Simulation summary

[SCAN] Al5PSb4 in I-4: cell volume (20 atoms) = 545.8 Å³
[PET-OMAD-S (machine-learned potential)] W2GaC in R3m: cell volume (hexagonal axes, Z = 3) = 154.9 Å³
[MACE-MPA-0 (machine-learned potential)] Ag3CrTe4 in P-43m: cell volume = 286.0 Å³, number of atoms in the cell = 8
[DFT-PBEsol] ZnCP2 in I-42d: cell volume = 755.0 Å³, number of formula units Z = 8
[DFT (LDA)] L10 CuNi: cell volume = 20.87 Å³, number of atoms in the cell = 2, volume per atom = 10.44 Å³
[r2SCAN+rVV10] RuOBr2 in Immm: cell volume = 165.2 Å³, number of formula units Z = 2, volume per atom = 20.65 Å³
[DFT (r2SCAN)] In5Au3Ag3Pd in P3m1: cell volume = 260.3 Å³, number of atoms in the cell = 12
[LDA+U] SnCdAgCuS2Te2 in C2: cell volume (16 atoms) = 409.0 Å³
[DFT (r2SCAN)] SnZr2Sb3 in P-4m2: cell volume (6 atoms) = 145.5 Å³
[PET-MAD-S 1.6 (machine-learned potential)] Ga5PAs3Sb in Cm: cell volume = 467.6 Å³, number of formula units Z = 2
[DFT (r2SCAN)] Ta4Ba3O12 in Im-3m: cell volume (38 atoms) = 529.3 Å³
[DFT-PBEsol] LaTaO4 in P-4m2: cell volume (6 atoms) = 73.79 Å³
[r2SCAN+U] V2Mg3O5 in R3m: cell volume (hexagonal axes, Z = 6) = 576.6 Å³
[CHGNet 0.3.0 (machine-learned potential)] rock-salt CrN in Fm-3m (remark: not the ground state): cell volume (8 atoms) = 71.97 Å³
[DFT (r2SCAN)] olivine Fe2SiS4: cell volume (Z = 4) = 509.6 Å³
[DFT-PBE] Ge3Si5 in Pm: cell volume = 172.2 Å³, number of formula units Z = 1, volume per atom = 21.53 Å³
[PET-OMat-S (machine-learned potential)] HfTi4SiN2 in P-6m2: cell volume = 109.1 Å³, number of formula units Z = 1, volume per atom = 13.63 Å³
[DFT (r2SCAN)] Mo12CoSi3 in Pmmm: cell volume = 232.8 Å³, number of atoms in the cell = 16
[r2SCAN+rVV10] In15YSb16 in Cm: cell volume = 2252 Å³, number of formula units Z = 2
[PET-OMat-S (machine-learned potential)] PdCo in Pm-3m: cell volume = 26.85 Å³, number of formula units Z = 1
[DFT (r2SCAN)] Mn2LiP2 in P-4m2: cell volume (Z = 1) = 89.65 Å³
[r2SCAN+U] Co2RbF6 in P4/nmm: cell volume (Z = 2) = 256.5 Å³
[DFT-PBEsol] Ta4Cr3 in P6/mmm: cell volume = 105.5 Å³, number of atoms in the cell = 7
[DFT (r2SCAN)] TiYO3F in C2/m: cell volume = 325.2 Å³, number of atoms in the cell = 24, volume per atom = 13.55 Å³
[r2SCAN+rVV10] C14H8F12FeP2 in C2/c: cell volume = 1609 Å³, number of atoms in the cell = 148, volume per atom = 10.87 Å³
[r2SCAN+rVV10] K2AsGeH in P21/m: cell volume = 251.7 Å³, number of atoms in the cell = 10
[r2SCAN+rVV10] RhFeSb6 in C2/m: cell volume = 782.1 Å³, number of formula units Z = 4, volume per atom = 24.44 Å³
[DFT-PBEsol] Al6Rh3W2Nb in Cmmm: cell volume (Z = 2) = 344.9 Å³
[DFT (r2SCAN)] Sn2Ti6N in Fm-3m: cell volume (36 atoms) = 578.5 Å³, volume per atom = 16.07 Å³
[DFT (r2SCAN)] CdAgICl2 in Cm: cell volume (Z = 4) = 599.8 Å³
[DFT-PBE] Al2Ga2N3P in P3m1: cell volume = 105.4 Å³, number of atoms in the cell = 8
[r2SCAN+U] CuAlO2 in Pna21: cell volume (16 atoms) = 177.0 Å³, volume per atom = 11.06 Å³